* Ca8MgZnFe6Si16O48 (C2): r2SCAN+U (remark: the magnetic order is undecided) magnetic moment per formula unit 8.0 μB
* K3SrNp2O9 (P-3m1): r²SCAN magnetic moment per formula unit 0.00 μB
* Mn3SO6 (R3): r²SCAN (remark: other calculations of this phase find no net moment) magnetic moment per formula unit 5.0 μB
* LiSr3Ti5Ta3O21 (Cmc21): r²SCAN magnetic moment per formula unit 0.00 μB
* FeMn2Ni (P4/mmm): PBE (remark: not the ground state; doubtful) magnetic moment per formula unit 2.23 μB
* ScCo2Ga3 (Cmcm): r2SCAN+rVV10 (remark: the magnetic order is undecided) magnetic moment per formula unit 0.00 μB
* BaHo2CuO5 (Pnma): BLYP (remark: in its own antiferromagnetic order; 4f moments left out) magnetic moment per formula unit 0.00 μB
* Bi2Cu2Se5 (C2/m): r2SCAN+rVV10 magnetic moment per formula unit 0.00 μB
* Cr2O3 (R-3c): HSE06 (remark: in its own antiferromagnetic order) magnetic moment per formula unit 0.00 μB
* Hg3CdS4 (I-42m): r2SCAN+rVV10 magnetic moment per formula unit 0.00 μB
* Ag2Nb2S5 (Pmm2): r2SCAN+rVV10 magnetic moment per formula unit 0.00 μB
* FeCo2NiB2 (Fmm2): PBE (remark: another spin order may be lower) magnetic moment per formula unit 4.07 μB
* NaBi7Cu7RuO8Se8 (Pm): HSEsol (remark: the magnetic order is undecided) magnetic moment per formula unit 0.00 μB
* Ca3Fe2O5Cl2 (Imm2): r2SCAN+U magnetic moment per formula unit 0.00 μB
* Nb4H3Se2S6 (P63/mmc): optB88-vdW magnetic moment per formula unit 0.00 μB
* Fe3Pd13 (Amm2): r²SCAN magnetic moment per formula unit 14.42 μB
* Cs2PbNiBr6 (Fm-3m): r2SCAN+U+rVV10 magnetic moment per formula unit 0.00 μB
* Ba3B6O11F2 (P21): r²SCAN magnetic moment per formula unit 0.00 μB
* K2PtZn (P-3m1): r²SCAN magnetic moment per formula unit 0.00 μB
* BaGaSbO (P63mc): r²SCAN magnetic moment per formula unit 0.00 μB
* GaAlO3 (R32): r²SCAN magnetic moment per formula unit 0.00 μB
* Sr2P2S6 (P21/c): r²SCAN magnetic moment per formula unit 0.00 μB
* NpSe (neptunium monoselenide) (Fm-3m): LDA (remark: another spin order may be lower) magnetic moment per formula unit 3.87 μB
* NaTiON (Pmmn): r²SCAN magnetic moment per formula unit 0.00 μB
* Li5Au4 (P-3m1): LDA magnetic moment per formula unit 0.00 μB
* SrCa2As2 (P-3m1): r²SCAN magnetic moment per formula unit 0.00 μB
* Rb4K3F8 (C2/m): r²SCAN magnetic moment per formula unit 0.91 μB
* YSiB3O8 (P212121): LDA magnetic moment per formula unit 0.00 μB
* 3R delafossite YCuO2: r2SCAN+rVV10 magnetic moment per formula unit 0.00 μB
* Bi2LaFeO6 (R3): PBE (remark: another spin order may be lower) magnetic moment per formula unit 5.0 μB
* Na4SbCoO5 (Cmcm): r²SCAN (remark: another spin order may be lower) magnetic moment per formula unit 3.86 μB
* LiNi6Ga5O16 (C2): r²SCAN magnetic moment per formula unit 0.00 μB